Simulation summary

K$_2$Hg$_2$HfI$_6$ (potassium mercury hafnium iodide) (space group C2/m) / r2SCAN+rVV10 / average Bader volume of K 23.6 Å³ / average Bader volume of Hg 43.6 Å³ / average Bader volume of Hf 14.2 Å³ / average Bader volume of I 50.1 Å³
Ag$_2$ZnO$_2$ (silver zinc oxide) (space group P2$_1$/c) / derived from AMSET without the carriers' screening of phonons (r2SCAN's bands fitted to HSE06's, with spin-orbit coupling), and from the phonons' Boltzmann equation (r2SCAN) / maximum n-type thermoelectric figure of merit at 900 K (κ$_L$ scaled from 300 K) 0.51